When MoLaN2 (#123) is calculated with PET-OMat-S (machine-learned potential), the average volume per atom is 14.4 Å3/atom.
We ran DFT-r2SCAN on Sn2CdPb3Te6 (#38) and found that its average volume per atom is 33.1 Å3/atom.